Simulation summary

Formula, Symmetry, Method, Remark, Result
KIF₂, P6₃/mmc, HSEsol, -, unit cell volume (8 atoms) 202.8 Å³; volume per atom 25.35 Å³
Cs₂NiSb₂, Cmcm, DFT-r2SCAN, -, unit cell volume 760.2 Å³; number of atoms in the cell 20; volume per atom 38.01 Å³
VSSe, P3m1, PBE+D3(BJ), -, unit cell volume 156.4 Å³; number of atoms in the cell 9
Be₄Zn₄S₅Se₃, R3m, DFT-PBEsol, -, unit cell volume (hexagonal axes) 851.5 Å³; number of formula units Z 3
ReFeCoGe, F4̄3m, TM, -, unit cell volume (16 atoms) 197.1 Å³
MgHgS2, C2/m, SG4, -, unit cell volume (8 atoms) 170.4 Å³
Re₃Os₁₃, Amm2, DFT-r2SCAN, -, unit cell volume 453.8 Å³; number of atoms in the cell 32
CsCl-type YRh, -, r²SCAN+rVV10, -, unit cell volume (2 atoms) 39.38 Å³
MoCo3, P-6m2, PET-OMat-S (machine-learned potential), -, unit cell volume (4 atoms) 48.46 Å³; volume per atom 12.11 Å³
BaZnO2, P3121, DFT-r2SCAN, -, unit cell volume 201.5 Å³; number of formula units Z 3; volume per atom 16.79 Å³
MgTaPd2, P4/mmm, DFT-r2SCAN, -, unit cell volume 63.24 Å³; number of formula units Z 1; volume per atom 15.81 Å³
Ba2PbBi2, Cmc21, DFT-PBEsol, -, unit cell volume (Z = 4) 787.9 Å³
CsAg₂AsO₄, I4̄2m, DFT-r2SCAN, -, unit cell volume 268.8 Å³; number of atoms in the cell 16
Ti₃FeAl₄, P4/mmm, DFT-r2SCAN, -, unit cell volume 119.3 Å³; number of formula units Z 1
CsCl-type CeHg, -, DFT-r2SCAN, -, unit cell volume 57.30 Å³; number of formula units Z 1; volume per atom 28.65 Å³
CsPbF3, Pna21, DFT-r2SCAN, -, unit cell volume (Z = 4) 443.0 Å³; volume per atom 22.15 Å³
Mg12Cd5GaSe6S12, Cm, HSEsol, -, unit cell volume 3465 Å³; number of formula units Z 4; volume per atom 24.06 Å³
YCu2Si, P63/mmc, DFT-PBEsol, -, unit cell volume (Z = 2) 129.0 Å³
beta-Mn2V2O7, C2/m, PET-OMat-S (machine-learned potential), -, unit cell volume 293.2 Å³; number of formula units Z 2; volume per atom 13.33 Å³
Zr₂InS₃, P3̄m1, PET-OMAD-S (machine-learned potential), -, unit cell volume 121.9 Å³; number of atoms in the cell 6
CdSn₂Te₃, I4/mmm, DFT-r2SCAN, -, unit cell volume (Z = 2) 369.9 Å³; volume per atom 30.83 Å³
MgZn₇O₈, P3m1, DFT-r2SCAN, -, unit cell volume 189.0 Å³; number of formula units Z 1
ThTc₂Si₂, I4/mmm, DFT-PBEsol, -, unit cell volume 173.6 Å³; number of formula units Z 2; volume per atom 17.36 Å³
HfAsP, P4/nmm, PET-MAD-S 1.6 (machine-learned potential), -, unit cell volume (Z = 2) 104.5 Å³
CoB, Pnma, DFT (LDA), -, unit cell volume 58.69 Å³; number of formula units Z 4
Ba₃Sc₄O₉, R3̄, SevenNet-0+D3(BJ) (machine-learned potential), doubtful, "unit cell volume (hexagonal axes, 48 atoms) 696.3 Å³; volume per atom 14.51 Å³"
TiGeO₄, I4̄, DFT-PBEsol, -, unit cell volume 252.9 Å³; number of atoms in the cell 12
K₂BaIrO₄, I4̄m2, DFT-r2SCAN, -, unit cell volume 281.5 Å³; number of formula units Z 2
Tl₂CdCl₄, P4/mmm, r²SCAN+rVV10, -, unit cell volume 218.5 Å³; number of formula units Z 1
CdSnF₆, Fm3̄m, PBEsol+D3(BJ)-ATM, -, unit cell volume (Z = 4) 580.4 Å³
In₃GaAs₄, R3m, MACE-MPA-0 (machine-learned potential), -, unit cell volume (hexagonal axes) 679.6 Å³; number of atoms in the cell 24
NiAs-type PtSn, P6₃/mmc, DFT-PBEsol, -, unit cell volume (4 atoms) 80.17 Å³